{"formula": "Mg2Pd5P2", "sg": "No. 123", "case": "partner: Cu(001), face: (0 0 1)", "xc": "a learned potential, on a structure that it relaxed and DFT didn't", "adhesion work with the copper (001) surface predicted by a machine-learned interatomic potential on its own optimized geometry, without DFT optimization [J/m2]": 2.54, "MLIP wetting ratio with Cu(001) (MLIP-relaxed structure, no DFT relaxation)": 0.67}